{"compound": "Cs₅AsP₄S₁₂", "space_group": "P4₂/m, #84", "method": "r²SCAN+rVV10 shifted to the HSE06 gap", "RI (long-wavelength limit)": 2.18, "optical dielectric constant": 4.77, "n at 589 nm": 2.31, "optical birefringence (λ → ∞)": 0.060, "optical birefringence at 589 nm": 0.096, "Abbe coefficient": 12}
{"compound": "MgNb₂O₂F₈", "space_group": "C2/m, #12", "method": "r²SCAN+D3(BJ)", "maximum zone-centre vibrational frequency of the computational cell [cm^-1]": 1038}
{"compound": "SrCaCo2N2", "space_group": "P-4m2", "method": "r2SCAN meta-GGA", "magnetic moment per atom [Bohr magnetons per atom]": 0.00}
{"compound": "ordered GaTe₀.₅Se₀.₅", "space_group": "P6₃mc, #186", "system": "nanosheet, 2 ML", "method": "HSE06+D3", "cleaving energy [J/m2]": 0.20}
{"compound": "Mn₂Al₃", "space_group": "P4₁32, #213", "system": "(210) slab", "method": "r2SCAN meta-GGA", "surface energy σ [J/m2]": 1.53}
{"compound": "Na₂UO₄", "space_group": "P2/m, #10", "method": "HSE06 hybrid DFT", "bulk modulus calculated with the HSE06 hybrid functional [GPa]": 42, "shear modulus (HSE06) [GPa]": 26, "E (HSE06) [GPa]": 64}
{"compound": "InAlPAs", "space_group": "Pmn21", "method": "HSE06@PBE", "theoretical lowest direct band-gap energy E_dir [eV]": 1.972}
{"compound": "Zr₂InN", "space_group": "P6₃/mmc, #194", "system": "+1% (11-20) biaxial strain", "method": "PET-OMAD-S (machine-learned potential)", "lowest q = 0 optical phonon frequency ν_opt (minus sign if imaginary) [cm^-1]": 56.24}
{"compound": "Tl₂MnGeTe₄", "space_group": "I-42m, #121", "method": "r²SCAN+rVV10", "rms vibrational amplitude of thallium along a single axis at T = 0 K [Å]": 0.051, "rms vibrational amplitude of manganese along a single axis at T = 0 K [Å]": 0.056, "rms vibrational amplitude of germanium along a single axis at T = 0 K [Å]": 0.045, "rms vibrational amplitude of tellurium along a single axis at T = 0 K [Å]": 0.044}
{"compound": "SrZn2P2", "space_group": "P-3m1", "method": "r2SCAN meta-GGA", "Pugh ratio (K/G)": 1.49, "speed of longitudinal sound waves [km s⁻¹]": 5.40, "transverse speed of sound [km s⁻¹]": 3.22, "vm [km s⁻¹]": 3.56, "Debye temperature (ΘD) [K]": 387, "theoretical minimum κL [W/mK]": 0.88}
{"compound": "Sr₃Pd₂Bi₃", "space_group": "Cmcm, #63", "method": "r²SCAN+rVV10", "Fermi-level density of states g(EF) in the presence of SOC [per eV per atom]": 0.30}
{"compound": "FeRhAs4", "space_group": "P2/m", "method": "r2SCAN meta-GGA", "shear modulus of elasticity [GPa]": 94.6, "Young modulus [GPa]": 230, "Poisson's coefficient ν": 0.22, "theoretical density [g/cc]": 7.77, "B [GPa]": 128, "universal anisotropy index A^U": 1.1}